Simulation summary

crystal	space group	system	functional	remark	surface semilocal ionisation energy [eV]	surface semilocal electron affinity [eV]
terbium niobium oxide TbNbO4	No. 15	(130) surface	r²SCAN+rVV10	about 1.1 eV less on a face of like energy; 4f levels left out	8.12	3.99
BaFKTe	No. 129	(001) surface	r²SCAN+rVV10	-	3.05	0.64
SnI4	Pa-3	(210) surface	r²SCAN+rVV10	-	6.42	4.25